HSE03 run on Ni₂Ga₂Sn (P-3m1), biaxial ε_∥ = -3%, (0001) plane (remark: without LO-TO splitting) finished: top zone-centre optical mode = 246 cm⁻¹
HSE06 hybrid DFT run on RbCu₃S₂ (C2/m) finished: calculated electronic band gap = 1.54 eV
r2SCAN meta-GGA run on WMn4Ru (F-43m) finished: abs(m_spin) on Mn (SOC) = 2.23 Bohr magnetons
CCSD(T) embedded in RPA+ run on wurtzite aluminium nitride, As interstitial migration, singly negative (remark: this method missed its lab check) finished: activation energy for 3D migration = 1.69 eV
r2SCAN meta-GGA run on ScSi₄B₁₈C (C2/m) finished: 11 component of the elastic stiffness tensor in Voigt notation = 384 GPa, 12 component of the elastic stiffness tensor in Voigt notation = 49.6 GPa, 13 component of the elastic stiffness tensor in Voigt notation = 103 GPa, 22 component of the elastic stiffness tensor in Voigt notation = 417 GPa, 23 component of the elastic stiffness tensor in Voigt notation = 92.7 GPa, 33 component of the elastic stiffness tensor in Voigt notation = 365 GPa
r2SCAN meta-GGA run on LiRu₂Ga₃ (Cmmm) finished: abs. cross section per particle volume (small sphere in water, 400–700 nm) = 17 μm²/μm³, abs. cross section per particle volume (small sphere in water, 700–1350 nm) = 7.4 μm²/μm³
PBEsol+DMFT at 600 K with a fixed double counting, paramagnetic run on LiCa₆Ni₃O₁₂ (R32), double counting: fixed, kelvin: 600 finished: PM-state E_gap (DMFT) = 0.3 eV, largest screened local moment along one axis from paramagnetic DMFT = 1.98 Bohr magnetons, largest instantaneous local magnetic moment along one axis from DMFT = 2.07 Bohr magnetons
HSE06 hybrid DFT run on Sr2ZnF6 (P21/c) finished: calculated electronic band gap = 7.78 eV
PET-OMat-S (machine-learned potential) run on RhMn₃Ag₂ (Amm2) (remark: not the ground state) finished: lowest q = 0 optical phonon frequency ν_opt (minus sign if imaginary) = 66.97 cm⁻¹
r2SCAN meta-GGA run on KNaLi2(SO4)2 (P212121) finished: CBM effective mass = 0.60 m_0
r2SCAN meta-GGA run on SrPt₅Ge₃ (Cmcm) finished: avg. Bader vol. (Sr) = 19.3 Å^3, avg. Bader vol. (Pt) = 20.8 Å^3, avg. Bader vol. (Ge) = 14.4 Å^3
r2SCAN with spin–orbit coupling run on CuCd₂GaTe₄ (I-42m), holes (remark: The undoped crystal's own electrons and holes change the coefficient by 10 μV/K or more up to 10¹⁹ per cm³ at 900 K, and the second set's often at heavier doping and lower temperature too. Those values hang on the gap, and on giving electrons and holes the same relaxation time. r2SCAN usually makes a gap too narrow. HSE06 gives these bands a gap of 1.09 eV) finished: maximum S²σ/τ at room temperature = 5.6 ×10¹⁰ W/(m K² s), maximum S²σ/τ at 600 K = 16 ×10¹⁰ W/(m K² s), maximum S²σ/τ at 900 K = 29 ×10¹⁰ W/(m K² s)
r2SCAN+rVV10 run on Zn₃Te₂Se (Cc) finished: hole effective mass at 2° from the c* axis = 0.32 m_0, hole eff. mass (2° from a) = 0.77 m_0, hole effective mass along b = 0.94 m_0
r2SCAN+U run on SrCaVF₆ (10-10) (P-31c), terminated by VF₂ (out of CaVF₂), with 2 F, Ca (out of CaVF₂) and 2 F beneath finished: change in distance of the outermost F atoms from the slab midplane on relaxation = -0.09 Å, change in distance of the outermost V atoms from the slab midplane on relaxation = -0.20 Å
HISS run on TaV2Mo5 (I4/mmm) finished: mean atomic volume = 14.9 A^3/atom
r2SCAN+rVV10 run on indium sulphide (010) (Cc), InS₂-terminated, with InS beneath finished: change in distance of the outermost In atoms from the slab midplane on relaxation = -0.37 Å
r2SCAN+rVV10 run on C₆H₈KN₅O₂ (10-1) (C2/c), terminated by a half layer of K, with 2 H beneath finished: depth of empty surface states below the conduction band minimum = 0.26 eV, azimuthally averaged tensile surface stress = 0.0 N/m
r2SCAN meta-GGA run on Tl2Sn(PO4)2 (P-3) finished: shortest P–O distance = 1.52 Å, shortest Sn–O distance = 2.04 Å, shortest Tl–O distance = 2.88 Å
r2SCAN+U run on sodium cuprate(III) (Cmcm), (011) surface plane finished: surface energy σ = 0.50 J m-2
r2SCAN+rVV10 run on C26H16N8O4 (P-1) finished: mean atomic volume = 9.2 A^3/atom
PET-OMAD-S (machine-learned potential) run on Sc3Ru2Al (P4/mmm) finished: mean atomic volume = 16.9 A^3/atom
r2SCAN meta-GGA run on Li3Mg2ReO6 (C2/m) finished: hole eff. mass (20° from a) = 11 m_0, hole effective mass along b = 18 m_0, hole effective mass at 20° from the c* axis = 25 m_0
r2SCAN with spin–orbit coupling run on ZrTiSe₄ (P2/m) (remark: The undoped crystal's own electrons and holes change the coefficient by 10 μV/K or more up to 10¹⁹ per cm³ at 300 K, up to 10²⁰ at 600 K and up to 10²⁰ at 900 K, and the second set's often at heavier doping and lower temperature too. Those values hang on the overlap, and on giving electrons and holes the same relaxation time. r2SCAN can close a real gap. HSE06 gives these bands a gap of 0.23 eV) finished: intrinsic carrier concentration at room temperature = 3.2e+19 per cm³, intrinsic carrier concentration at 600 K = 8.4e+19 per cm³, intrinsic carrier concentration at 900 K = 1.7e+20 per cm³
G0W0@HSE06 run on VSbO4 (I41md), start: HSE06 finished: G0W0 quasiparticle band gap with an HSE06 starting point = 2.16 eV, smallest direct QP gap between same-spin bands from one-shot GW on HSE06 = 2.77 eV, exchange splitting of the conduction band minimum from G0W0 on top of HSE06 = 0.27 eV, splitting between majority- and minority-spin valence band edges in HSE06-based G0W0 = 2.14 eV
r2SCAN meta-GGA run on Hf₃WN₆ (P222₁) finished: magnetization M = 0.00 Bohr magnetons per atom
r2SCAN meta-GGA run on SrAlSn₂ (P2₁/m) finished: shortest Al–Sn distance = 2.71 Å, shortest Sr–Sn distance = 3.33 Å
r2SCAN+rVV10 run on BiPdTe (P213), (100) surface, ending in BiTe over 2 Pd finished: azimuthally averaged tensile surface stress = 0.9 N/m
r2SCAN meta-GGA run on ZrZnGaAl (Pmmm) finished: λ = 0.19, relative contribution of the three lowest phonon branches to λ = 25 %, T_c = 0.00 K, anisotropic superconducting transition temperature = 0.00 K, electronic heat capacity coefficient renormalised by electron-phonon coupling = 2.5 mJ/(K² mol of formula units), N(E_F) for both spins = 0.22 per eV per atom
r2SCAN+rVV10 run on TaCO₄ (C2/m) finished: density ρ = 6.64 g/cm³, ΔE vs. competing phases = 140 meV per atom, cohesive energy = 6.78 eV/atom
r2SCAN+rVV10 run on C8H9N3S (P21) finished: electron effective mass along the b axis = 7.3 m_0, m_e* (16° from [10−1]) = 17 m_0, m_n* at 31° to the bc-plane normal = 26 m_0
r2SCAN meta-GGA run on trisodium arsenide (Pm-3m) finished: CBM effective mass = 0.21 m_0
PBEsol0 run on Sr₃Hf₂PbO₉ (P-3m1) finished: lowest q = 0 optical phonon frequency ν_opt (minus sign if imaginary) = -146.9 cm⁻¹